| Formula | Symmetry | Method | Remark | net spin moment [μB per atom] |
|---|---|---|---|---|
| RbLuF4 | P21/m | DFT (PBEsol) | - | 0.00 |
| Ti2MoAl | P4/mmm | DFT (PBE) | - | 0.00 |
| BaCu2O4 | Cmmm | r2SCAN meta-GGA | - | 0.00 |
| ScHfCo2 | Fm-3m | DFT (PBE) | - | 0.28 |
| Fe3Cl8 | P-3 | r2SCAN+U+rVV10 | - | 0.55 |
| RbFe2As2 | I4/mmm | DFT (PBEsol) | the magnetic order is undecided | 0.00 |
| Lu3AuO4 | Cmcm | r2SCAN meta-GGA | - | 0.00 |
| Sc2ZrAl | I4/mmm | DFT (PBE) | - | 0.00 |
| K4SeS | I41/amd | r2SCAN meta-GGA | - | 0.00 |
| Ti3Ni3Si2B | P-62m | r2SCAN meta-GGA | - | 0.00 |
| TiSiSe4 | Cmcm | r2SCAN+rVV10 | - | 0.00 |
| Si2TeSe3 | C2 | r2SCAN meta-GGA | - | 0.00 |
| CuNi2FeO4 | Cmmm | r2SCAN+U | - | 0.12 |
| NiRu2Be2Ge | P-3m1 | r2SCAN meta-GGA | - | 0.00 |
| Ta3Re3SiB2 | P-62m | r2SCAN meta-GGA | - | 0.00 |
| Ca2PtGaC6 | P-6m2 | r2SCAN meta-GGA | - | 0.00 |
| CsYbCl3 | Pm-3m | r2SCAN+rVV10 | - | 0.00 |
| SmBiS | P4/nmm | r2SCAN+rVV10 | 4f moments left out | 0.00 |
| YZrNi2H6 | Amm2 | r2SCAN meta-GGA | - | 0.00 |
| BaAgSb | P63/mmc | r2SCAN+rVV10 | - | 0.00 |
| SnS2O7 | C2 | DFT (PBE) | - | 0.00 |
| Li3Fe3MoO8 | R-3m | r2SCAN+U | - | 0.87 |
| NiAs-type ZrTe | - | DFT (PBE) | - | 0.00 |
| NH4Cl3 | R3m | optB86b-vdW | - | 0.00 |
| SeO3 | R-3c | r2SCAN meta-GGA | - | 0.00 |
| LuOI | Pmmn | r2SCAN+D4 | - | 0.00 |
| Ta6C3O | R-3m | r2SCAN+rVV10 | - | 0.00 |
| LaYCu2Te4 | C2/m | DFT (PBEsol) | - | 0.00 |
| RuCo | Pm-3m | DFT-LDA | - | 0.70 |
| LiTlMgTe2 | Pmm2 | r2SCAN meta-GGA | - | 0.00 |
| YSc3Ge2 | P4/nmm | r2SCAN meta-GGA | - | 0.25 |
| K2PdF4 | C2/m | r2SCAN+rVV10 | - | 0.00 |